Computed values

compound, space group, theory, result
spinel Cr2CdS4, -, optB86b-vdW, total magnetic moment 6.00 μB/formula unit
Y2Ir2Ge (yttrium iridium germanide), Immm, r2SCAN, total magnetic moment 0.00 μB per formula unit
Li5Ru2Al4 intermetallic, R-3m, PBE, net moment 0.00 μB/formula unit
Tl2Ag2HfTe4, C222, HSE06, total magnetic moment per formula unit 0.00 μB
Ba3RuFe2O9, P-3m1, LDA, total magnetization per formula unit 9.19 Bohr magnetons
Rh2ZrAl intermetallic, Fm-3m, r2SCAN, net moment 0.00 μB/formula unit
K2Zn3Te4 (potassium zinc telluride), Ibam, r2SCAN+rVV10, net magnetic moment 0.00 μB per formula unit
half-Heusler SnInLi, F-43m, r2SCAN+rVV10, net moment 0.00 μB/formula unit
Rb2NaIn3Te6 (rubidium sodium indium telluride), Fmmm, r2SCAN+rVV10, total spin moment per formula unit 0.00 μB
SrRhGe3 (strontium rhodium germanide), I4mm, r2SCAN, magnetic moment 0.00 μB per formula unit
ReTaZnON3, P-4m2, r2SCAN, total spin moment per formula unit 0.00 μB
Ba2InUS6 (barium indium uranium sulfide), P2_1/c, r2SCAN, net magnetic moment 0.00 μB per formula unit